Computed values

Q: What does r2SCAN and r2SCAN+rVV10 give for Ba2Ca2BiSbSe (I4mm)?
A: The largest ω<sub>LO</sub> among the polar modes is 349 cm^-1.